At the r²SCAN+rVV10 level, C12H12Cu2O4S4 (space group P21/c) shows a ratio of bulk modulus to shear modulus of 1.58, a longitudinal sound velocity of 4.13 km s⁻¹, a S-wave velocity VS of 2.42 km s⁻¹, a mean sound speed of 2.68 km s⁻¹, a Debye temperature of 354 K and a glass limit of κ_lat of 0.98 W/m-K.
According to DFT-r2SCAN, the platinum zinc silicide PtZnSi (space group Pnma) has a resistivity × MFP, worst axis of 22.8 ×10⁻¹⁶ Ω m².
At the DFT-HSE06 level, Al on Zn's site next to P on Te's site in ZnTe (space group F-43m) (remark: shallow levels aren't counted) shows an energetically favoured charge state throughout the gap of 0 e.
At the DFT-r2SCAN level, the Mn-Cu-Zn compound MnCuZn2 (space group Fm-3m) shows a C_abs/V of a small sphere in water (400–700 nm) of 26 μm²/μm³ and a C_abs/V of a small sphere in water (700–1350 nm) of 4.8 μm²/μm³.
At the DFT-r2SCAN level, a Ba2As2O7(010) slab (space group P-1) shows a surface energy σ of 0.44 J m-2.
According to DFT-HSE06, Cl substituting for Te in Ag2HgGeS3Te (space group Cm) (1 in 4) has an energy of substitution of 0.08 eV.
According to DFT-r2SCAN, Y2GaSn (space group P21/m) has a mean atoms-in-molecules (AIM) charge on Y of 1.55 e, a mean atoms-in-molecules (AIM) charge on Ga of -1.47 e and a mean atoms-in-molecules (AIM) charge on Sn of -1.63 e.
At the r²SCAN+U level, the aluminum chromium oxide Al19CrO30 (space group P1) shows a local magnetic moment on Cr of 2.40 μB.
At the DFT (LDA) level, the (101) surface of ScNi2Cu4 (space group I4/mmm) (11.2 Å film) (remark: doubtful: it includes the strain energy of another functional's geometry) shows a surface energy σ of 2.20 J m-2.
At the DFT (LDA) level, a (100) slab of uranium iron silicide UFe2Si2 (space group I4/mmm) (3.9 Å thick) shows a density of states within about 0.2 eV of the Fermi energy of 0.710 states/eV per atom and a maximum atom-resolved spin moment of 0.000 μB.
According to DFT-r2SCAN, the Sc-Cu-Ga compound Sc2CuGa3 (space group Pmm2) has a distance between the nearest copper and gallium atoms of 2.40 Å, a distance between nearest gallium atoms of 2.50 Å, a distance between the nearest scandium and gallium atoms of 2.87 Å and a distance between the nearest scandium and copper atoms of 2.91 Å.
According to SCAN+rVV10, the strontium calcium sulfide Sr3CaS4 (space group Cmmm) has a theoretical band gap of 2.81 eV.
At the r²SCAN+rVV10 with HSE06 band edges level, MgMoN2(10-10) grown on CuInSe2(103) shows a valence band offset Ev(MgMoN2) − Ev(CuInSe2) of 0.886 eV and a conduction band offset Ec(MgMoN2) − Ec(CuInSe2) of 1.42 eV.
At the r²SCAN+rVV10 level, ZnSnSbAs (space group I212121) (at T = 300 K) shows a frequency below which phonons contribute 50% of κL of 35 cm⁻¹ and a frequency below which phonons contribute 90% of κL of 82 cm⁻¹.
According to DFT-HSE06, ZnGeTeO6 (space group P312) has a theoretical band gap of 3.93 eV.
According to DFT-PBEsol, Zr6N2O (space group Pnnm) (remark: without LO-TO splitting) has a maximum zone-center phonon frequency (no LO-TO splitting) of 509 cm⁻¹.
At the PET-OMat-S (machine-learned potential) level, the La-Fe-Ga compound LaFeGa3 (space group I4mm) (remark: doubtful: it relaxed to a cell whose proportions differ from the given one's by over 8%) shows a ΔEf of -0.37 eV atom⁻¹.
According to DFT-r2SCAN, the Ce-Au-Al compound CeAuAl3 (space group I4mm) has an average volume per atom of 20.4 Å^3/atom.
At the r²SCAN+rVV10 level, the cesium zirconium bromide CsZr2Br9 (space group P2/c) shows a ΔE_hull of 1 meV/atom, a cohesive energy per atom of 3.88 eV atom⁻¹ and a crystal density of 4.30 g/cm³.
According to r²SCAN with HSE06 band edges, ZrGe on InAlAs2(001) (remark: this method failed its lab check) has an electron barrier height of 0.36 eV and a hole barrier height of 1.00 eV.
According to DFT-HSE06, interstitial Li in BN (space group F-43m) has a (0/1+) thermodynamic transition level above the valence band edge of 5.69 eV and a (0/1+) thermodynamic transition level below the conduction band edge of 0.11 eV.
At the r²SCAN+rVV10 with HSE06 band edges level, P42/mnm SnO2(101) on P-3m1 TiS2(0001) shows a valence band offset Ev(SnO2) − Ev(TiS2) of -1.88 eV and a conduction band offset Ec(SnO2) − Ec(TiS2) of 0.35 eV.
According to r²SCAN+U, ZnNi3(P2O7)2 (space group P21/c) has a max. atomic-sphere spin moment ms of 1.73 μB, an avg. spin splitting (VBM − 1 eV to VBM) of 0.015 eV, a mean spin-splitting energy over the first 1 eV of the unoccupied bands of 0.006 eV and a total energy of the lowest non-AM ordering minus that of the lowest AM ordering of 0.4 meV per magnetic atom.
At the DFT-HSE06 level, the Ti-Mo-Ru compound Ti3MoRu2 (space group Cmmm) shows a lowest zone-center optical phonon frequency (negative if imaginary) of 150.0 cm⁻¹.